formula, symmetry, functional, result
CsFeF6, R-3m, HSE06, volume of the conventional unit cell (hexagonal axes) 440.6 Å³; number of atoms in the cell 24
La8Ti5Tc3O28, R-3m, r2SCAN+U, volume of the conventional unit cell (hexagonal axes) 1727 Å³; number of formula units Z 3; volume per atom 13.08 Å³
InAl3P3Sb, Cm, PET-OMAD-S (machine-learned potential), volume of the conventional unit cell (16 atoms) 377.8 Å³
PbTaNbO6, Cm, PBEsol, volume of the conventional unit cell 265.2 Å³; number of formula units Z 2; volume per atom 14.73 Å³
NbCr2P2, P-3, r²SCAN, volume of the conventional unit cell (15 atoms) 249.1 Å³
Hf3TiN5, Cm, r²SCAN, volume of the conventional unit cell 219.4 Å³; number of atoms in the cell 18; volume per atom 12.19 Å³
Fe2RhPt4Cu, P4mm, r²SCAN, volume of the conventional unit cell (Z = 1) 112.0 Å³; volume per atom 14.00 Å³
BaSrHgGe, P4_2/mmc, r²SCAN, volume of the conventional unit cell (8 atoms) 257.9 Å³
Ta2MoN2, P4/nmm, r²SCAN, volume of the conventional unit cell 116.6 Å³; number of atoms in the cell 10; volume per atom 11.66 Å³
Hf2Rh2Zn, P4/mbm, PBEsol, volume of the conventional unit cell 171.1 Å³; number of atoms in the cell 10
weberite-type Gd3NbO7, Cmcm, r2SCAN+rVV10, volume of the conventional unit cell 595.3 Å³; number of formula units Z 4
Hf4AsSnN2, P-6m2, r²SCAN, volume of the conventional unit cell 127.9 Å³; number of atoms in the cell 8